First-principles data

Crystal & Space group & Functional & Result \\
\hline
SrPtH$_{3}$ & I4/mcm & DFT (PBEsol) & Allen–Dynes logarithmic average frequency 34.6 meV; London magnetic penetration depth of the defect-free crystal 49 nm; ξ$_{0}$ (clean limit) 924 nm; Fermi-surface variation of the superconducting energy gap Δ 61 %; electron–phonon coupling constant times mean square phonon energy 2916 meV² \\
NaRaAu & Cmcm & DFT (PBEsol) & Allen–Dynes logarithmic average frequency 6.3 meV; electron–phonon coupling constant times mean square phonon energy 19 meV² \\
ZrBeB & P6$_{3}$/mmc & DFT (PBEsol) & Allen–Dynes logarithmic average frequency 35.9 meV; London magnetic penetration depth of the defect-free crystal 44 nm; ξ$_{0}$ (clean limit) 655 nm; electron–phonon coupling constant times mean square phonon energy 891 meV² \\
LiSn & P4/mmm & DFT (PBEsol) & Allen–Dynes logarithmic average frequency 11.6 meV; London magnetic penetration depth of the defect-free crystal 28 nm; ξ$_{0}$ (clean limit) 817 nm; Fermi-surface variation of the superconducting energy gap Δ 29 %; electron–phonon coupling constant times mean square phonon energy 151 meV²; μ₀H_c(0 K) 11 mT \\